Q: What does DFT (LDA) give for MgTe (P42/mnm)?
A: The unit-cell volume (Z = 4) is 274.5 Å³ and the volume per atom is 34.32 Å³.

Q: What does r²SCAN+rVV10 give for MgO (Fm-3m)?
A: The unit-cell volume (8 atoms) is 73.38 Å³.

Q: What does DFT-r2SCAN give for Cu2CsIBr2 (Cmcm, No. 63)?
A: The unit-cell volume is 752.2 Å³, the number of atoms in the cell is 24 and the volume per atom is 31.34 Å³.

Task: estimate the DFT-r2SCAN result for CaBiO4CF (Pcca, No. 54).
Answer: unit-cell volume 390.1 Å³ and number of atoms in the cell 32

Q: What does DFT-PBEsol give for PbSnC2Si8 (P1, No. 1)?
A: The unit-cell volume is 217.0 Å³ and the number of formula units Z is 1.

Q: What does HISS give for Mo4SiCN2 (Pmm2, No. 25)?
A: The unit-cell volume (Z = 1) is 88.02 Å³.

Task: estimate the DFT-PBEsol result for KCsSiF6 (F-43m, No. 216).
Answer: unit-cell volume 626.3 Å³ and number of formula units Z 4

Q: What does DFT-PBE give for SnPbLa2O6 (R-3, No. 148)?
A: The unit-cell volume (hexagonal axes, 30 atoms) is 496.4 Å³ and the volume per atom is 16.55 Å³.

Q: What does r²SCAN+rVV10 give for Mg2SeS (P-4m2, No. 115)?
A: The unit-cell volume is 96.88 Å³ and the number of formula units Z is 1.

Task: estimate the rVV10 result for ZnCP2 (C2/m, No. 12).
Answer: unit-cell volume 153.1 Å³, number of atoms in the cell 8 and volume per atom 19.14 Å³

Q: What does DFT-r2SCAN give for Ga8Ni4Ca (I4/mmm, No. 139)?
A: The unit-cell volume (26 atoms) is 370.0 Å³.

Q: What does DFT-PBEsol give for FrLaO2 (P63/mmc)?
A: The unit-cell volume (8 atoms) is 169.2 Å³ and the volume per atom is 21.15 Å³.

Task: estimate the BLYP+D3 result for Cs2MgGeS4 (I-42m).
Answer: unit-cell volume (Z = 2) 495.8 Å³

Q: What does DFT-PBEsol give for CSi5 (I-4m2, No. 119)?
A: The unit-cell volume is 196.3 Å³ and the number of atoms in the cell is 12.

Task: estimate the GFN1-xTB (tight binding) result for Ga3PAs2 (Imm2, No. 44).
Answer: unit-cell volume (Z = 2) 281.3 Å³

Q: What does DFT-PBEsol give for NiVHf2Si4 (Pmm2, No. 25)?
A: The unit-cell volume (8 atoms) is 116.2 Å³ and the volume per atom is 14.53 Å³.